First-principles data

crystal & space group & case & method & remark & result & expt. \\
\hline
caesium bromide & P63/mmc & wurtzite starting geometry & G0W0+BSE & - & binding energy Eb of the lowest-energy direct exciton 1.212 eV; energy of the first bright exciton 5.775 eV; refractive index at λ = 589 nm from the Bethe–Salpeter equation 1.560 & CsBr (Pm-3m): refractive index 1.69 (at 540 nm) \\
TbAuSn & P63mc & - & r²SCAN & - & real part of the dielectric function at 633 nm 19; imaginary relative permittivity (2nk) at 633 nm 31 & - \\
CaLa2PtO6 & P21/c & T/K = 600 & r²SCAN & - & cubic force at classical thermal amplitudes (% of harmonic) 22; percentage contribution of four-phonon processes to the scattering of heat-carrying phonons 16; coherences' conductivity κC as a percentage of total lattice thermal conductivity 28 & - \\
Sc3RuGe3 & C2/m & - & r²SCAN & - & mean Bader atomic volume of scandium 12.0 Å^3; mean Bader atomic volume of ruthenium 21.1 Å^3; mean Bader atomic volume of germanium 23.8 Å^3 & - \\
CuBS2 & P21 & uniaxial ε_[001] = +1.5%, ε⊥ = 0 & GGA-PBEsol & - & electron band mass 0.77 m_e & - \\
Zn3BeS4 & R3m & T/K = 600 & r²SCAN & - & 50% quantile of the κL-weighted phonon frequency distribution for a 100 nm grain size 74 cm^-1; 90% quantile of the κL-weighted phonon frequency distribution for a 100 nm grain size 157 cm^-1 & - \\
NaTbO2 & I41/amd & - & r²SCAN & - & F_vib(50 K) 51 meV/atom; F_vib(100 K) 49 meV/atom; F_vib(200 K) 38 meV/atom; F_vib(298 K) 18 meV/atom; F_vib(600 K) -83 meV/atom; F_vib(1000 K) -275 meV/atom & - \\
W3RhAl4 & Cmmm & - & GGA-PBEsol & - & N(E) within ~0.2 eV of EF 0.482 states/eV per atom; modulus of rigidity (Hill average) 89.18 GPa; E_Hill 232.7 GPa; isotropic Poisson ratio (VRH) 0.304; longitudinal sound velocity vl (polycrystalline) 5.419 km/s; polycrystalline transverse sound velocity 2.874 km/s & - \\
SrAl2SiS6 & C2/c & - & r2SCAN + spin-orbit coupling & - & spin splitting of the valence band 0.00 meV; valence-band spin-splitting strength αv 0.00 eV Å; conduction-band spin splitting 0.00 meV; SOC-induced spin-splitting parameter α (conduction band) 0.00 eV Å & - \\
Sr5Ge2(111) surface & C2/c & - & r²SCAN & - & vacuum work function 2.60 eV & - \\
NaCa2Cl5 & Cmcm & - & r2SCAN+rVV10 & - & energy above hull (E_hull) 51 meV/atom; cohesive energy 4.11 eV/atom; calculated density 1.97 g/cm^3 & - \\
MnVTe3 & P-31c & (2-1-12) surface & r²SCAN & - & surface energy 0.43 J/m² & - \\
YCoRuGe2 & I-4m2 & As substituting for Ge, 10% As & r²SCAN & - & N(E) within ~0.4 eV of EF 0.431 states/eV per atom & - \\
Ba4AsPI2 & P2/m & - & r2SCAN+rVV10 & - & energy above hull (E_hull) 1 meV/atom; cohesive energy 4.03 eV/atom; calculated density 4.65 g/cm^3; energy of formation including the spin-orbit interaction -1.727 eV/atom & - \\
Sr4Ru2O9 & P321 & - & r²SCAN & With all its spins parallel, the crystal lies 169 meV per spin above this order in r2SCAN, which is far more than in the model. So its spins don't follow the model, and none of these values can be relied on & antiferromagnetic transition temperature 70 K; magnon energy bandwidth 25 meV & - \\
non-crystalline Ti0.83Bi0.17O1.915 & - & - & r2SCAN+rVV10 & a learned potential made the glass; this method failed its lab check; its conductivities tend to be low & Allen-Feldman thermal conductivity at 300 K 1.04 W/mK; thermal diffusivity α at 300 K 0.404 mm²/s & - \\
ThTl2Po3 & C2/m & - & r2SCAN+rVV10 & - & calculated Eg^dir (with SOC) 1.36 eV & - \\
YFeGe2O7 & C2/m & - & r2SCAN+U & - & energy above hull (E_hull) 24 meV/atom; calculated density 4.90 g/cm^3 & - \\
SrLaMgTaO6 & P21 & temperature: 300 & r²SCAN & - & largest eigenvalue of κ_lat (r2SCAN, phonon BTE, T = 300 K) 4.01 W/mK; average lattice thermal conductivity κL at 300 K without isotope scattering (Boltzmann transport equation, r2SCAN) 3.80 W/mK; four-phonon scattering rate of heat-carrying phonons normalized to their total rate at 300 K (Boltzmann equation, r2SCAN functional) 5.6 %; Λ at κ_cum/κL = 0.5 (r2SCAN phonon BTE, 300 K) 62.7 nm; r2SCAN phonon thermal conductivity in the a direction at 300 K from Boltzmann transport theory 4.01 W/mK; κph(300 K) parallel to b from the Peierls–Boltzmann equation at the r²SCAN level 3.70 W/mK & - \\
half-Heusler CoMnTe & - & - & r²SCAN & - & nearest-neighbour bond length d(Co–Mn) 2.53 angstrom; nearest-neighbour bond length d(Co–Te) 2.53 angstrom & - \\
Sc6MoO12 & R-3 & interstitial Mo, in the growth that favours it most & r2SCAN with HSE06 band edges & further charges may be stable & formation energy in the +6 charge state with the Fermi level at the valence band maximum -12.30 eV; formation energy in the +5 charge state with the Fermi level at the valence band maximum -10.31 eV; formation energy in the +4 charge state with the Fermi level at the valence band maximum -8.21 eV; formation energy in the +3 charge state with the Fermi level at the valence band maximum -5.60 eV; formation energy in the +2 charge state with the Fermi level at the valence band maximum -2.27 eV & - \\
Ti2Se3 & R-3m & -1% uniaxial strain along [11-20] & LDA & - & N(E) within ~0.2 eV of EF 0.952 states/eV per atom & - \\
Ba3ThZr2O9 & P-3m1 & - & r²SCAN & - & electron density-of-states effective mass 1.2 m_e; Nc at 300 K 3.3e+19 per cm³; energy difference between the first and second conduction bands 0.00 eV; effective mass (holes) 1.3 m_e; hole density-of-states effective mass 2.3 m_e; valence band effective density of states Nv at 300 K 8.5e+19 per cm³ & - \\
Cs3OCl & Pnma & - & r2SCAN+rVV10 & - & bulk modulus B 19 GPa & - \\
BaZnGa2 & R-3m & - & r²SCAN & - & volume-normalised absorption cross-section of a small spherical particle in water over 400–700 nm 13 μm²/μm³; volume-normalised absorption cross-section of a small spherical particle in water over 700–1350 nm 6.8 μm²/μm³ & - \\
Ba2SnTeSe5 & Cmc21 & - & r2SCAN+rVV10 & - & density of states at the Fermi level 0.12 per eV per atom & - \\
HfZrNi2Si4 & P4mm & - & HSE & - & cell volume per atom 14.9 Å^3/atom & - \\
CsKMoOF5 & Imm2 & (010) biaxial strain, ε = +2% & HSE & - & calculated energy band gap 3.39 eV & - \\
Sr5CaTe6 & C2/m & - & r2SCAN+rVV10 & - & electron band mass 0.36 m_e & - \\
hexagonal WC (10-10)/tetragonal SmSF (001) interface & - & - & r2SCAN+rVV10 & this method failed a lab check: work of separation & work of separation W_sep 1.02 J/m² & - \\
CaTlSCl & - & atomically thin sheet, 2L, parallel, top-layer Tl over bottom-layer S & r2SCAN+rVV10 & - & binding energy per unit area between the two layers 0.177 J/m² & - \\
SmRhSn & P-62m & - & r²SCAN & - & phonon cutoff energy 24 meV & - \\